1. W2Au3Rb7O8 (space group P-3m1): r²SCAN+rVV10 unit cell volume (20 atoms) 497.8 Å³, volume per atom 24.89 Å³
2. PaO5As (space group C2/c): r2SCAN meta-GGA unit-cell volume (Z = 4) 469.6 Å³, volume per atom 16.77 Å³
3. AgKRbP (space group P2_1/m): PBEsol+D3 unit cell volume (Z = 2) 222.6 Å³
4. KHBr2 (space group R-3m): optPBE-vdW unit cell volume (hexagonal axes, 12 atoms) 436.7 Å³
5. ZrGe2 (space group Cmcm): DFT (PBEsol) volume of the conventional unit cell 213.1 Å³, number of atoms in the cell 12
6. RbI (space group I4/m): rev-vdW-DF2 conventional cell volume 990.1 Å³, number of atoms in the cell 16
7. Nb3Ir (space group Pm-3n): DFT-LDA unit cell volume (Z = 2) 131.2 Å³
8. Ba3InRu2O9 (space group P63/mmc): r2SCAN meta-GGA unit cell volume 423.3 Å³, number of formula units Z 2, volume per atom 14.11 Å³